{"formula": "GaVMo3S8", "sg": "R3m", "xc": "r²SCAN", "bulk modulus K [GPa]": 93}
{"formula": "gallium orthotantalate", "sg": "Cmmm", "xc": "LDA", "formation enthalpy [eV per atom]": -2.8}
{"formula": "Ag2HgZnF4", "sg": "I-42m", "xc": "derived from G0W0@HSE06", "E_g(G0W0) − E_g(HSE06) [eV]": 1.24}
{"formula": "Y3BiO7", "sg": "P-1", "case": "O_i center", "xc": "HSE", "ε(0/2+) − E_v [eV]": 0.68, "E_c − ε(0/2+) [eV]": 2.37, "ε(2-/0) − E_v [eV]": 2.02, "E_c − ε(2-/0) [eV]": 1.03}
{"formula": "NaY(PO4)F", "sg": "C2/m", "case": "holes", "xc": "HSE06+SOC", "remark": "The holes are so heavy that they may hop rather than move in bands, which the calculation assumes", "Seebeck coefficient (1e+18 cm⁻³ doping, 600 K) [uV/K]": 869, "Seebeck coefficient (1e+19 cm⁻³ doping, 600 K) [uV/K]": 670, "Seebeck coefficient (1e+20 cm⁻³ doping, 600 K) [uV/K]": 472, "Seebeck coefficient (1e+21 cm⁻³ doping, 600 K) [uV/K]": 274}
{"formula": "RbK2NpBr6", "sg": "P21/c", "xc": "r2SCAN+U", "formation enthalpy [eV per atom]": -2.0}
{"formula": "Mg4RhAu3", "sg": "P4/mmm", "xc": "r²SCAN", "worst-axis ρ_0λ [×10⁻¹⁶ Ω m²]": 13.2}
{"formula": "Al7BN8", "sg": "Cm", "case": "Be_B center", "xc": "DD-RSH-CAM", "remark": "further charges may be stable", "emission FWHM at room temperature for electron capture in charge state 0 [eV]": 0.73}
{"formula": "Na4AgF5", "sg": "Immm", "case": "O_F center, Wyckoff 2d, x = 0.5, y = 0, z = 0.5, most favourable chemical potentials for this defect", "xc": "r2SCAN with HSE06 band edges", "remark": "further charges may be stable", "E_form (E_F at midgap) [eV]": 1.64}
{"formula": "MnFeIn2O6", "sg": "Pc", "xc": "r²SCAN", "modulus of elasticity in shear [GPa]": 63, "Young's modulus [GPa]": 167}
{"formula": "AgPdInF6", "sg": "P42nm", "xc": "HSE", "calculated E_gap [eV]": 2.9}
{"formula": "YTiTaO6", "sg": "P21/c", "xc": "HSE", "calculated E_gap [eV]": 5.2}